Simulation summary

Compound	Symmetry	Method	Remark	Result
amorphous Hf82Si13Zr5 oxynitride with 44% N	-	r²SCAN+rVV10	a learned potential made the glass	density 9.006 g/cm3; Young's modulus 158.143 GPa; mean cation coordination number 5.725; mean bond length 2.100 Å; formation energy E_f -2.701 eV atom⁻¹
Tl₂ThPuSe₄	P2/m	r²SCAN+rVV10	-	free-carrier plasma frequency 0.56 eV; square root of the mean-square Fermi velocity 1.30 ×10⁵ m/s; product of electrical resistivity ρ and carrier mean free path λ 252 ×10⁻¹⁶ Ω m²; minimum plasma frequency 0.04 eV; largest principal plasma frequency 0.81 eV; figure of merit ρλ along the optimal transport axis 121 ×10⁻¹⁶ Ω m²